[HSE03] MgZnSe2 (P3m1): computed min. direct gap = 2.594 eV